DFT results

ZnAg2Cu2 (I4/mmm, no. 139); PET-OMat-S (machine-learned potential); unit cell volume: 146.7 Å³; number of formula units Z: 2; volume per atom: 14.67 Å³
Ni2LaP2 (I4/mmm, no. 139); PET-OMat-S (machine-learned potential); unit cell volume (Z = 2): 155.7 Å³